First-principles data

Compound; Symmetry; System; Method; Remark; Result
orthorhombic CaAg2Ga5 intermetallic; Immm, #71; -; r2SCAN; -; "main component Vzz of the EFG tensor at Ca 0.79 ×10²¹ V/m²; calcium electric field gradient (EFG) asymmetry parameter 0.98; magnitude of CQ(Ca) 0.775 MHz; highest pure quadrupole resonance frequency of calcium 0.149 MHz; main component Vzz of the EFG tensor at Ag 4.60 ×10²¹ V/m²; silver electric field gradient (EFG) asymmetry parameter 0.11"
tetragonal C4H8I4Sn; P-421c, #114; -; HSE06+D3(BJ); -; computed VBM–CBM gap 4.15 eV
orthorhombic aluminum oxychloride (AlOCl); Pmmn, #59; -; r²SCAN+rVV10; -; "electron effective mass me* along the a direction 0.35 mₑ; electron effective mass me* along the c direction 0.41 mₑ; conduction-band effective mass along b 0.46 mₑ"
tetragonal lead titanate; -; Co_Ti defect; r²SCAN with HSE06 band edges; -; "zero-phonon line for hole capture in charge state -2 1.64 eV; relaxation energy for hole capture in charge state -2 0.86 eV; average phonon energy for hole capture in charge state -2 59 meV; Huang–Rhys factor (lower bound) for hole capture in the -2 charge state 14.6; classical hole capture barrier (q = -2) 0.18 eV; peak emission energy Eem for hole capture at charge -2 (if radiative) 0.78 eV"
monoclinic Cu4NiSn intermetallic; C2, #5; -; HSE06; -; bulk modulus 127 GPa
MgInCu3Ag; R3m; -; PBEsol; -; V/N 15.2 Å³/atom
hexagonal Pt3B (platinum boride); P6322, #182; -; PBEsol; -; electronic density of states near the Fermi level (within about 0.4 eV) 0.415 states/eV per atom
tetragonal Cs3ZnF5 (cesium zinc fluoride); I4/mcm, #140; -; r2SCAN; -; ΔHf -2.83 eV/atom
cubic Y6MnS8 (yttrium manganese sulfide); Fm-3m, #225; -; r2SCAN; metallic, and in good metals electrons carry most of the heat; "B/G 1.68; compressional wave velocity 6.07 km/s; shear-wave speed cs 3.50 km/s; average sound velocity 3.88 km/s; Debye characteristic temperature 412 K; minimum lattice thermal conductivity 0.92 W/mK"
Si (111) covered by Sn (101); -; -; r²SCAN+rVV10; -; minimum atom–atom distance between film and substrate 2.62 Å
tetragonal TiVN2 (titanium vanadium nitride); I41/amd, #141; j: 0.3, double counting: fixed, bands: pbesol, kelvin: 600; PBEsol+DMFT at 600 K with J = 0.3 eV and a fixed double counting; -; minimum of the magnetic-ion character at the VBM and at the CBM (DMFT, 0 if gapless or if the gap is set by a wide band) 0.00 %
rhombohedral ScInS2 (scandium indium sulfide); R3m, #160; -; r²SCAN + spin-orbit coupling; The undoped crystal's own electrons and holes change the coefficient by 10 μV/K or more up to 10¹⁸ per cm³ at 600 K and up to 10¹⁹ at 900 K, and the second set's often at heavier doping and lower temperature too. Those values hang on the gap, and on giving electrons and holes the same relaxation time. r2SCAN usually makes a gap too narrow. HSE06 gives these bands a gap of 0.88 eV; "intrinsic carrier concentration ni at T = 300 K 8.7e+14 cm⁻³; intrinsic carrier concentration ni at T = 600 K 3.7e+17 cm⁻³; intrinsic carrier concentration ni at T = 900 K 4e+18 cm⁻³"
monoclinic sodium orthothioborate (Na3BS3); C2/c, #15; (001) facet, outermost layer half a layer of Na, subsurface BS3, from the bulk band edges; r2SCAN; -; surface ionisation energy 3.99 eV
orthorhombic Cs2Te3 (cesium telluride); Cmc21, #36; positive charge carriers (holes); HSE06 + spin-orbit coupling; -; "S at carrier concentration 1e+18 cm⁻³ and T = 600 K 724 uV/K; S at carrier concentration 1e+19 cm⁻³ and T = 600 K 526 uV/K; S at carrier concentration 1e+20 cm⁻³ and T = 600 K 327 uV/K; S at carrier concentration 1e+21 cm⁻³ and T = 600 K 129 uV/K"
monoclinic Se4 Te3 Y4; C2/m, #12; negative charge carriers (e⁻); HSE06 + spin-orbit coupling; -; "S at carrier concentration 1e+18 cm⁻³ and T = 600 K -689 uV/K; S at carrier concentration 1e+19 cm⁻³ and T = 600 K -491 uV/K; S at carrier concentration 1e+20 cm⁻³ and T = 600 K -297 uV/K; S at carrier concentration 1e+21 cm⁻³ and T = 600 K -112 uV/K"
HfNb2In; P4/mmm; -; r2SCAN; -; "ratio of absorption cross-section to particle volume for a small sphere suspended in water at wavelengths of 400 to 700 nm 12 μm²/μm³; ratio of absorption cross-section to particle volume for a small sphere suspended in water at wavelengths of 700 to 1350 nm 4.5 μm²/μm³"
BaMg2Sb2; P-3m1; holes; r²SCAN + spin-orbit coupling; The undoped crystal's own electrons and holes change the coefficient by 10 μV/K or more up to 10¹⁸ per cm³ at 900 K, and the second set's often at heavier doping and lower temperature too. Those values hang on the gap, and on giving electrons and holes the same relaxation time. r2SCAN usually makes a gap too narrow. HSE06 gives these bands a gap of 1.14 eV; peak thermoelectric power factor per relaxation time at 900 K for a thermopower magnitude of 100 μV/K or more 32 ×10¹⁰ W/(m K² s)
orthorhombic Bi2 S2 Se1; Immm, #71; -; WC; -; ΔHf -0.32 eV/atom
Cu12Zn3Ge; P4/mmm; -; r2SCAN; -; "average Bader volume per Cu atom 11.9 Å^3; average Bader volume per Zn atom 11.7 Å^3; average Bader volume per Ge atom 14.6 Å^3"
tetragonal ScTi4Zn5 intermetallic; P4/mmm, #123; -; r2SCAN; -; "average partial charge on scandium by Bader partitioning 1.42 e; average partial charge on titanium by Bader partitioning 1.10 e; average partial charge on zinc by Bader partitioning -1.16 e"
Pt2TeSe6; P-31m; -; optB88-vdW; doubtful: it relaxed to a cell whose proportions differ from the given one's by over 8%; "elastic modulus C44 15.08 GPa; νH 0.281; speed of sound (longitudinal, polycrystalline) 2.699 km/s; transverse sound velocity vt of the polycrystalline aggregate 1.491 km/s; Debye temperature from elastic wave velocities 171.2 K"
triclinic Br5 Cl1 In1 Li2 Rb1; P1, #1; P = 2 GPa; r²SCAN+rVV10; -; V/N 28.0 Å³/atom
hexagonal Y2Pt7Al12 intermetallic; P-6, #174; -; r2SCAN; -; ΔHf -1.07 eV/atom
orthorhombic HfRhSi2 (hafnium rhodium silicide); Cmcm, #63; -; r2SCAN; -; interband ε2 averaged over 800–2500 nm 32
monoclinic Ca2HfRuO6 (calcium hafnium ruthenium oxide); Cc, #9; -; r2SCAN; -; ΔHf -2.85 eV/atom
tetragonal Hf4RhZn intermetallic; P4/mmm, #123; -; r2SCAN; -; "Hf 5d electron count per atom (filled states) 3.1; centre of gravity of the occupied Hf 5d states with respect to the Fermi energy -1.85 eV; Rh 4d electron count per atom (filled states) 8.3; centre of gravity of the occupied Rh 4d states with respect to the Fermi energy -3.13 eV; Zn 3d electron count per atom (filled states) 9.9; centre of gravity of the occupied Zn 3d states with respect to the Fermi energy -7.37 eV"
triclinic C13H14N6O6; P-1, #2; -; r²SCAN+rVV10; -; ΔHf -0.38 eV/atom
orthorhombic TlBaVO4 (thallium barium vanadium oxide); Pnma, #62; -; r2SCAN; -; "minimum vanadium–oxygen bond distance d_min 1.71 Å; minimum thallium–oxygen bond distance d_min 2.65 Å; minimum barium–oxygen bond distance d_min 2.71 Å"
D019 yttrium trialuminide; P63/mmc, #194; -; PBEsol; -; V/N 19.2 Å³/atom
NbSiC2; R3m; -; vdW-DF-cx; -; ΔHf 0.11 eV/atom
HfZrAsP; P-3m1; (11-20) surface, 5.5 Å film; PBEsol; -; electron work function 4.08 eV
monoclinic Li5Ta24Se49 (lithium tantalum selenide); Cm, #8; -; r²SCAN+rVV10; -; net magnetization 0.00 Bohr magnetons per atom